Computed values

NaAsSe2 (No. 61) | r2SCAN0 | unit cell volume 1712 Å³ | number of formula units Z 16 | volume per atom 26.75 Å³
Mn3TeCl4 (No. 166) | r2SCAN+U+rVV10 | conventional cell volume (hexagonal axes, 24 atoms) 566.9 Å³
Na2VO3 (Pnma) | r2SCAN+U | volume of the conventional unit cell (24 atoms) 291.4 Å³ | volume per atom 12.14 Å³
ReCl3 (No. 166) | revTPSS (remark: it relaxed far from the starting structure) | conventional cell volume (hexagonal axes) 2529 Å³ | number of formula units Z 18
NaLaAlTaO6 (No. 216) | DFT-PBEsol | unit cell volume 456.8 Å³ | number of atoms in the cell 40
double perovskite Ba2MgWO6 (Fm-3m) | PBE+U | volume of the unit cell 547.2 Å³ | number of atoms in the cell 40
Pt5PdZn4 (No. 123) | DFT-PBEsol | volume of the unit cell 141.3 Å³ | number of formula units Z 1
Tl3Mn2HfTe6 (No. 12) | r2SCAN+rVV10 | unit cell volume 713.8 Å³ | number of atoms in the cell 24 | volume per atom 29.74 Å³
LuZr3 (No. 123) | PET-OMat-S (machine-learned potential) | unit cell volume (Z = 1) 98.00 Å³ | volume per atom 24.50 Å³
Si3GeO8 (No. 1) | DFT-r2SCAN | volume of the conventional unit cell 193.5 Å³ | number of formula units Z 1 | volume per atom 16.12 Å³
Sn3Se2S4 (No. 2) | PBE+D3(BJ) | unit-cell volume (Z = 1) 212.3 Å³ | volume per atom 23.59 Å³
ZrTa2C (Cmmm) | PET-OMat-S (machine-learned potential) | volume of the conventional unit cell 131.4 Å³ | number of atoms in the cell 8
ordered MgS0.5Te0.5 (No. 156) | PBEsol+D3(BJ) | unit cell volume 212.5 Å³ | number of atoms in the cell 8
Y36NbW5O72 (P-1) | DFT-r2SCAN | volume of the conventional unit cell (114 atoms) 1539 Å³
Mg2ZrPbO6 (No. 146) | MACE-MPA-0 (machine-learned potential) | cell volume V (hexagonal axes, 30 atoms) 368.4 Å³
NaBaHgAs (F-43m) | r2SCAN+D3(BJ) | unit cell volume (16 atoms) 459.7 Å³
CeCr2Si2C (P4/mmm) | DFT-r2SCAN | unit cell volume 85.62 Å³ | number of formula units Z 1
Ba2GaSbO6 (No. 123) | DFT (LDA) | unit cell volume 129.9 Å³ | number of atoms in the cell 10
SrMgZn (P4/nmm) | AM05 | unit cell volume (Z = 2) 165.3 Å³
LuGa3O6 (No. 8) | DFT-PBEsol | volume of the unit cell 234.5 Å³ | number of formula units Z 2 | volume per atom 11.73 Å³
CdSnCl6 (No. 148) | mBEEF | cell volume V (hexagonal axes, Z = 3) 623.7 Å³
Cu4SnSiSe2Te4 (Cm) | DFT-r2SCAN | unit cell volume 612.1 Å³ | number of formula units Z 2
Si6C5 (C2/m) | DFT-PBEsol | volume of the unit cell 205.7 Å³ | number of atoms in the cell 22
BaB2O4 (No. 60) | DFT-r2SCAN | unit cell volume 394.8 Å³ | number of atoms in the cell 28